Crystal & Symmetry & Theory & Result \\
\hline
KAlSn2F8 & P-1 & r2SCAN shifted to the HSE06 gap & refractive index at long wavelengths 1.60; electronic permittivity 2.56; refractive index at 589 nm 1.63; birefringence at long wavelengths 0.037; birefringence at 589 nm 0.044; Abbe number 30 \\
MgSnBi2 & I-42d & r2SCAN+rVV10 & highest mode slope 10.8 cm-1/GPa; highest mode Gruneisen parameter 1.62; least Gruneisen parameter of modes from 50 cm-1 1.2; bulk modulus 36 GPa \\
CsPF6 & R-3m & r2SCAN shifted to the HSE06 gap & onset of direct absorption at 1 per μm 10.80 eV; calculated onset above band gap 0.89 eV; onset of direct absorption at 10 per μm 11.25 eV; direct absorption at 589 nm 0.00 per μm; efficiency of an ideal solar cell 0.5 μm thick by direct absorption 0.0 % \\
Ba3In2Si2 & Immm & DFT (r2SCAN) & field gradient Vzz (In) 3.49 ×10²¹ V/m²; field gradient's asymmetry (In) 0.31; quadrupole coupling size (In) 65.1 MHz; highest NQR line (In) 10.8 MHz; field gradient Vzz (Si) -1.75 ×10²¹ V/m²; field gradient's asymmetry (Si) 0.88 \\